Simulation summary

Mg3PdAl3Ge2 (space group P-62m), (10-10) surface, 5.8 Å film by r2SCAN+rVV10 => density of states within about 0.2 eV of the Fermi level 0.324 states/eV per atom
cubic Ca6Ga2O (space group Fm-3m, no. 225) by AM05 => density of states within about 0.2 eV of the Fermi level 1.082 states/eV per atom